First-principles data

With r²SCAN, we obtain for Sr2CuN in Cmcm a computed band-gap energy of 0.00 eV.
Calculations on Sn$_{3}$MgSc in Pbcm with r²SCAN yield a Sc 3d orbital occupancy per atom of 2.0, a DOS-weighted average of E − E$_{F}$ over occupied Sc 3d states of -1.64 eV, a Sn 5s orbital occupancy per atom of 1.6, a DOS-weighted average of E − E$_{F}$ over occupied Sn 5s states of -7.23 eV, a Sn 5p orbital occupancy per atom of 2.9 and a DOS-weighted average of E − E$_{F}$ over occupied Sn 5p states of -2.88 eV.